First-principles data

Calculations on rhombohedral Sc2In2GaN5 (R-3m) with GGA-PBEsol yield a unit cell volume (hexagonal axes) of 340.4 Å³, a number of formula units Z of 3 and a volume per atom of 11.35 Å³.
With GGA-PBEsol, we obtain for La3SnO2 (Fmmm) a unit cell volume (24 atoms) of 550.4 Å³ and a volume per atom of 22.93 Å³.
Calculations on orthorhombic MgPb2Sn2Te5 (Imm2) with TM yield a unit cell volume (Z = 2) of 623.4 Å³.
With r2SCAN+rVV10, we obtain for monoclinic CuSH (P2_1) a unit cell volume (6 atoms) of 84.60 Å³.
Calculations on cubic SnTe3O8 (Ia-3) with HSEsol yield a unit cell volume of 1377 Å³ and a number of formula units Z of 8.
Calculations on cubic InBaH3 (Pm-3m) with SevenNet-0 (machine-learned potential) yield a unit cell volume (Z = 1) of 80.11 Å³.
Calculations on trigonal CdZnO2 (P3m1) with SevenNet-l3i5 (machine-learned potential) yield a unit cell volume of 58.63 Å³ and a number of formula units Z of 1.
With PET-MAD-S 1.6 (machine-learned potential), we obtain for rhombohedral KLuS2 (R-3m) a unit cell volume (hexagonal axes) of 294.3 Å³ and a number of formula units Z of 3.
Calculations on hexagonal Sc2CoSiP4 (P-6m2) with GGA-PBEsol yield a unit cell volume of 156.2 Å³, a number of formula units Z of 1 and a volume per atom of 19.53 Å³.
With r2SCAN meta-GGA, we obtain for monoclinic Cu3Co4Ru (Cm) a unit cell volume (16 atoms) of 185.3 Å³.
Calculations on K3Er2YS6 (C2/m) with r2SCAN+rVV10 yield a unit cell volume (Z = 2) of 601.9 Å³.
Calculations on trigonal BeCO3 (P3_121) with PBE0 yield a unit cell volume (15 atoms) of 131.0 Å³.
Calculations on triclinic CuV2O6 (P-1) with GGA-PBEsol yield a unit cell volume (Z = 1) of 113.9 Å³.
With r2SCAN meta-GGA, we obtain for orthorhombic Ti13Pb3 (Pmm2) a unit cell volume (Z = 1) of 295.7 Å³ and a volume per atom of 18.48 Å³.
With GGA-PBEsol, we obtain for Sc2CAs (P63/mmc) a unit cell volume (Z = 2) of 126.5 Å³.
Calculations on tetragonal AgNbF6 (P4_2/mcm) with GGA-PBEsol yield a unit cell volume of 234.7 Å³ and a number of atoms in the cell of 16.
With PBE+U, we obtain for Ba4EuGa5Pb (Amm2) a unit cell volume (Z = 2) of 679.4 Å³.
Calculations on TaCoSi (R-3m) with GGA-PBEsol yield a unit cell volume (hexagonal axes, 18 atoms) of 268.6 Å³ and a volume per atom of 14.92 Å³.
With GGA-PBEsol, we obtain for monoclinic MnNi2Bi3S6 (C2/m) a unit cell volume (24 atoms) of 477.5 Å³.
With r2SCAN meta-GGA, we obtain for monoclinic BaCoTaO5 (C2/c) a unit cell volume (32 atoms) of 460.3 Å³.
With GGA-PBE, we obtain for tetragonal LaMn2Ge2 (I4/mmm) a unit cell volume (10 atoms) of 190.5 Å³.
With r2SCAN meta-GGA, we obtain for tetragonal GaP (P4_2/mnm) a unit cell volume (8 atoms) of 170.9 Å³.
Calculations on tetragonal W2Pt4Cu (I4/mmm) with r2SCAN meta-GGA yield a unit cell volume (14 atoms) of 206.9 Å³.
Calculations on monoclinic Fe2Pt2PdNi2 (C2/m) with GGA-PBEsol yield a unit cell volume of 178.6 Å³ and a number of formula units Z of 2.
With HISS, we obtain for tetragonal Ti6Si2C (P4/mmm) a unit cell volume (9 atoms) of 129.5 Å³.
Calculations on tetragonal AlSiGeNbO8 (I-4m2) with r2SCAN meta-GGA yield a unit cell volume of 243.2 Å³, a number of atoms in the cell of 24 and a volume per atom of 10.13 Å³.
Calculations on tetragonal LiNd5S8 (I-4) with r2SCAN meta-GGA yield a unit cell volume (28 atoms) of 627.8 Å³ and a volume per atom of 22.42 Å³.
With SevenNet-0 (machine-learned potential), we obtain for orthorhombic Ga3N2As (Imm2) a unit cell volume (Z = 2) of 183.0 Å³ and a volume per atom of 15.25 Å³.
Calculations on tetragonal Li2LaAlO4 (I-42m) with r2SCAN meta-GGA yield a unit cell volume of 179.7 Å³, a number of atoms in the cell of 16 and a volume per atom of 11.23 Å³.
Calculations on monoclinic CaRuO4F (C2/m) with DFT-LDA yield a unit cell volume (Z = 4) of 441.2 Å³ and a volume per atom of 15.76 Å³.
Calculations on tetragonal CaRhNiSn2 (I-4m2) with r2SCAN meta-GGA yield a unit cell volume of 210.1 Å³, a number of formula units Z of 2 and a volume per atom of 21.01 Å³.
Calculations on HfTiSi (P-62m) with DFT-LDA yield a unit cell volume of 147.6 Å³ and a number of formula units Z of 3.